First-principles data

Cs2P2S6 in Immm, orthorhombic / r2SCAN+rVV10 / square root of the per-axis mean-square displacement (MSD) of Cs at 298 K: 0.165 Å / square root of the per-axis mean-square displacement (MSD) of P at 298 K: 0.148 Å / square root of the per-axis mean-square displacement (MSD) of S at 298 K: 0.166 Å
GaNiSm3S7 in P6_3, hexagonal / r²SCAN / square root of the per-axis mean-square displacement (MSD) of Sm at 298 K: 0.091 Å / square root of the per-axis mean-square displacement (MSD) of Ni at 298 K: 0.093 Å / square root of the per-axis mean-square displacement (MSD) of Ga at 298 K: 0.089 Å / square root of the per-axis mean-square displacement (MSD) of S at 298 K: 0.091 Å
ordered PtCd0.5Zn0.5 in P4/mmm, tetragonal / r²SCAN / square root of the per-axis mean-square displacement (MSD) of Pt at 298 K: 0.076 Å / square root of the per-axis mean-square displacement (MSD) of Cd at 298 K: 0.079 Å / square root of the per-axis mean-square displacement (MSD) of Zn at 298 K: 0.080 Å
SrV2F6 in P-31m / r2SCAN+U / square root of the per-axis mean-square displacement (MSD) of Sr at 298 K: 0.098 Å / square root of the per-axis mean-square displacement (MSD) of V at 298 K: 0.096 Å / square root of the per-axis mean-square displacement (MSD) of F at 298 K: 0.131 Å
CaSiTeO6 in P312, trigonal / r²SCAN / square root of the per-axis mean-square displacement (MSD) of Ca at 298 K: 0.079 Å / square root of the per-axis mean-square displacement (MSD) of Si at 298 K: 0.063 Å / square root of the per-axis mean-square displacement (MSD) of Te at 298 K: 0.056 Å / square root of the per-axis mean-square displacement (MSD) of O at 298 K: 0.074 Å
ZrBaNaF7 in Pnma, orthorhombic / r²SCAN / square root of the per-axis mean-square displacement (MSD) of Na at 298 K: 0.123 Å / square root of the per-axis mean-square displacement (MSD) of Ba at 298 K: 0.095 Å / square root of the per-axis mean-square displacement (MSD) of Zr at 298 K: 0.085 Å / square root of the per-axis mean-square displacement (MSD) of F at 298 K: 0.117 Å
TiHf2S6 in C2/m, monoclinic / r2SCAN+rVV10 / square root of the per-axis mean-square displacement (MSD) of Hf at 298 K: 0.094 Å / square root of the per-axis mean-square displacement (MSD) of Ti at 298 K: 0.132 Å / square root of the per-axis mean-square displacement (MSD) of S at 298 K: 0.088 Å
SnAl2O4F2 in Pnma, orthorhombic / r²SCAN / square root of the per-axis mean-square displacement (MSD) of Al at 298 K: 0.065 Å / square root of the per-axis mean-square displacement (MSD) of Sn at 298 K: 0.062 Å / square root of the per-axis mean-square displacement (MSD) of O at 298 K: 0.075 Å / square root of the per-axis mean-square displacement (MSD) of F at 298 K: 0.090 Å
tungsten sulfide selenide in P-6m2, hexagonal / r2SCAN+rVV10 / square root of the per-axis mean-square displacement (MSD) of W at 298 K: 0.063 Å / square root of the per-axis mean-square displacement (MSD) of Se at 298 K: 0.072 Å / square root of the per-axis mean-square displacement (MSD) of S at 298 K: 0.074 Å
barium pyroselenite in P2_1/c, monoclinic / r²SCAN / square root of the per-axis mean-square displacement (MSD) of Ba at 298 K: 0.105 Å / square root of the per-axis mean-square displacement (MSD) of Se at 298 K: 0.102 Å / square root of the per-axis mean-square displacement (MSD) of O at 298 K: 0.131 Å
melilite-type CuSr2Si2O7 / r²SCAN / square root of the per-axis mean-square displacement (MSD) of Sr at 298 K: 0.097 Å / square root of the per-axis mean-square displacement (MSD) of Cu at 298 K: 0.110 Å / square root of the per-axis mean-square displacement (MSD) of Si at 298 K: 0.079 Å / square root of the per-axis mean-square displacement (MSD) of O at 298 K: 0.125 Å
lutetium carbodiimide in R-3c, rhombohedral / r²SCAN / square root of the per-axis mean-square displacement (MSD) of Lu at 298 K: 0.086 Å / square root of the per-axis mean-square displacement (MSD) of C at 298 K: 0.099 Å / square root of the per-axis mean-square displacement (MSD) of N at 298 K: 0.115 Å
α-BBO (barium metaborate) / r²SCAN / square root of the per-axis mean-square displacement (MSD) of Ba at 298 K: 0.111 Å / square root of the per-axis mean-square displacement (MSD) of B at 298 K: 0.113 Å / square root of the per-axis mean-square displacement (MSD) of O at 298 K: 0.131 Å
akimotoite (MgSiO3) in R-3 / r²SCAN / square root of the per-axis mean-square displacement (MSD) of Mg at 298 K: 0.064 Å / square root of the per-axis mean-square displacement (MSD) of Si at 298 K: 0.051 Å / square root of the per-axis mean-square displacement (MSD) of O at 298 K: 0.060 Å
Zn3TeS2 in Cc, monoclinic / r²SCAN / square root of the per-axis mean-square displacement (MSD) of Zn at 298 K: 0.109 Å / square root of the per-axis mean-square displacement (MSD) of Te at 298 K: 0.094 Å / square root of the per-axis mean-square displacement (MSD) of S at 298 K: 0.093 Å
VMnLiF6 in P321, trigonal / r2SCAN+U / square root of the per-axis mean-square displacement (MSD) of Li at 298 K: 0.122 Å / square root of the per-axis mean-square displacement (MSD) of Mn at 298 K: 0.088 Å / square root of the per-axis mean-square displacement (MSD) of V at 298 K: 0.077 Å / square root of the per-axis mean-square displacement (MSD) of F at 298 K: 0.106 Å